compound & symmetry & system & theory & remark & result \\
\hline
BaBi3 & C2/m & - & r²SCAN+rVV10 & - & unscreened plasma frequency 2.56 eV; square root of the mean-square Fermi velocity 6.61 ×10⁵ m/s; interconnect figure of merit ρλ 52.5 ×10⁻¹⁶ Ω m²; plasma frequency along the direction where it is lowest 1.65 eV; highest plasma frequency ω$_{p}$ in any direction 3.42 eV; resistivity × MFP along the best axis 31.9 ×10⁻¹⁶ Ω m² \\
NaLi$_{2}$IrH$_{6}$ & P-3m1, no. 164 & - & r²SCAN & - & formation energy -0.49 eV/atom \\
Ti$_{2}$GeN & R-3m, no. 166 & - & r²SCAN+D3(BJ)-ATM & doubtful: the average over energy may be far from the value at the Fermi level itself, and can even change the other way & density of states N(E) averaged over approximately E$_{F}$ ± 0.2 eV 0.600 states/eV per atom; ⟨v$_{F}$⟩ 4.242 10⁵ m/s \\
2H-molybdenum disulfide & P6$_{3}$/mmc, no. 194 & W$_\text{Mo}$–Va$_\text{S}$ complex & HSE & shallow levels aren't counted & q$_{max}$ (most positive stable charge) 0 e; most negative stable charge state -1 e \\
In3Al2P5 & C2/m & -2.4% biaxial strain in the (001) plane & GGA-PBEsol & - & average volume per atom 18.1 Å^3/atom \\
Sc$_{2}$Pd$_{3}$PtGa$_{2}$ (01-12) surface & P3m1, no. 156 & - & r²SCAN & - & surface energy per unit area 1.41 J/m^2 \\
YMnGeO$_{5}$ & P-1, no. 2 & at a temperature of 600 K & r²SCAN+U & - & lattice thermal conductivity along the a axis 2.0 W/mK; b-axis lattice thermal conductivity 2.4 W/mK; c-axis lattice thermal conductivity 2.2 W/mK \\
LiGeSbTe$_{3}$ & P3m1, no. 156 & temperature: 300 & Boltzmann equation in PET-MAD, on a structure that the potential relaxed and DFT didn't & - & mean frequency-normalised phonon linewidth at 300 K from MLIP-based Boltzmann transport 12.58 % \\
Tl$_{2}$HgSiSe$_{4}$ & I-42m, no. 121 & applied [110]–[001] shear of +3.6% & LDA & - & lowest zone-centre optic mode frequency (negative when imaginary) 23.13 cm⁻¹ \\
HgCl & I4/mmm & - & r²SCAN+D3(BJ) & - & lowest zone-centre optic mode frequency (negative when imaginary) 39.93 cm⁻¹ \\
Fe$_{2}$CoB$_{2}$ & P4/mbm, no. 127 & - & r²SCAN & - & imaginary part of the dielectric constant due to interband transitions at 3 eV 15; imaginary part of the dielectric constant due to interband transitions at 5 eV 8.5 \\
ammonium tetrafluoroaluminate & P4$_{2}$/mbc, no. 135 & - & r²SCAN and r²SCAN+rVV10 & - & static dielectric constant 6.1 \\
Na$_{2}$ScSbTe$_{4}$ & P2/m, no. 10 & - & GGA-PBEsol & doubtful & mean clamped-ion dielectric constant 12.44; polarization-averaged long-wavelength refractive index 3.527 \\
Cs$_{2}$PbTiO$_{4}$ & R-3m, no. 166 & - & r²SCAN & - & crystal density 5.09 g/cc; energy relative to competing phases 19 meV per atom; cohesive energy 4.79 eV/atom \\
bismuth oxytelluride & I4/mmm, no. 139 & - & HSEsol & - & calculated minimum direct band gap 1.768 eV \\
C$_{2}$H$_{6}$Cl$_{4}$STe & P2$_{1}$/c, no. 14 & - & r²SCAN+rVV10 & - & E$_{hull}$ 0.0 meV per atom; cohesive energy 3.30 eV/atom; crystal density 2.42 g/cc; ΔH$_{f}$ (incl. SOC) -0.425 eV/atom \\
LaRuGa3 & Pm-3m & - & r²SCAN & - & imaginary part of the dielectric constant due to interband transitions at 0.5 eV 56; imaginary part of the dielectric constant due to interband transitions at 0.75 eV 35; imaginary part of the dielectric constant due to interband transitions at 1 eV 32; imaginary part of the dielectric constant due to interband transitions at 1.25 eV 33; imaginary part of the dielectric constant due to interband transitions at 1.5 eV 25; imaginary part of the dielectric constant due to interband transitions at 2 eV 22 \\
Ra$_{2}$LuAmO$_{6}$ & Fm-3m, no. 225 & - & HSE & - & calculated energy band gap 3.06 eV \\
Mg2VO3 & Immm & -2% uniaxial strain along [010] & PET-OMat-S+D3(BJ) (machine-learned potential) & - & average volume per atom 9.6 Å^3/atom \\
Y$_{6}$Ni$_{2}$Rh & Immm, no. 71 & - & r²SCAN & - & unscreened free-carrier plasma energy ħω_p 1.73 eV; minimum unscreened plasma energy over polarizations 1.51 eV; lowest plasmon energy ħω_pl 12.36 eV; plasmonic quality factor −ε$_{1}$/ε$_{2}$ at 633 nm 0.06; solar absorptance of an opaque sample 44 %; VLT (10 nm film) 24 % \\
CaBiS$_{2}$F & P4/nmm, no. 129 & - & r²SCAN shifted to the HSE06 gap+SOC & - & calculated offset of the absorption onset above the band gap 0.00 eV; theoretical maximum power conversion efficiency of a 0.5 μm thick solar cell from direct absorption 17.8 % \\
SrCa$_{3}$Cu$_{4}$ & P3m1, no. 156 & +2% [1-100] uniaxial strain & r²SCAN & - & density of states N(E) averaged over approximately E$_{F}$ ± 0.2 eV 0.519 states/eV per atom; strain energy E$_{s}$ 1.872 meV per atom; uniaxial stress (+ tensile, − compressive) 1.048 GPa \\
Bi$_{2}$GeS$_{4}$ & Pnma, no. 62 & - & r²SCAN+rVV10 & - & E$_{hull}$ 60 meV per atom; cohesive energy 3.42 eV/atom; crystal density 5.98 g/cc; ΔH$_{f}$ (incl. SOC) -0.259 eV/atom \\
KLiCrO$_{4}$ & I-4, no. 82 & -1% equibiaxial strain in (001) & GGA-PBEsol & - & strain energy E$_{s}$ 0.449 meV per atom; mean in-plane stress (negative in compression) -0.308 GPa \\
TaPtZn$_{2}$ & P4mm, no. 99 & - & HSE & - & lowest zone-centre optic mode frequency (negative when imaginary) 101.2 cm⁻¹ \\
CuMnSb$_{2}$Se$_{5}$ & Cmc2$_{1}$, no. 36 & - & HSE & - & calculated energy band gap 0.00 eV \\
SrBiBSe4 & C2/m & - & r²SCAN+rVV10 & - & distance between the nearest boron and selenium atoms 1.92 Å; distance between the nearest bismuth and selenium atoms 2.67 Å; distance between the nearest strontium and selenium atoms 3.18 Å \\
HP3-silicon disulfide & - & -0.8% equibiaxial strain in (001) & evGW0@r²SCAN & - & calculated energy band gap 4.74 eV \\
beta-tungsten & - & - & r²SCAN & - & density of states at the Fermi level 0.30 per eV per atom \\
YAgSe2 & P-421m & holes & HSE06+SOC & - & maximum PF/τ at 300 K with a Seebeck coefficient of at least 100 μV/K in magnitude 2.9 ×10¹⁰ W/(m K² s); maximum PF/τ at 600 K with a Seebeck coefficient of at least 100 μV/K in magnitude 8.0 ×10¹⁰ W/(m K² s) \\
B$_{6}$Sb & R-3m, no. 166 & - & r²SCAN & - & electric field gradient V$_{zz}$ at Sb 21.1 ×10²¹ V/m²; Sb-site field-gradient asymmetry parameter 0.00; size of the Sb NMR quadrupolar coupling C$_{Q}$ 277 MHz; highest Sb NQR frequency 83.2 MHz \\
TlMnPdCl$_{6}$ & P1, no. 1 & - & r²SCAN+U+rVV10 & - & E$_{hull}$ 125 meV per atom; crystal density 3.97 g/cc; ΔH$_{f}$ (incl. SOC) -0.959 eV/atom \\